AuRhS2 (gold rhodium sulfide) in R-3m, #166 by r2SCAN → electron DOS mass mde 1.3 m_0, electron effective density of states (Nc) at room temperature 3.6e+19 cm⁻³, gap to the next-higher conduction band 1.94 eV, mh 0.89 m_0, valence-band density-of-states effective mass 5.0 m_0, valence-band effective DOS at room temperature 2.8e+20 cm⁻³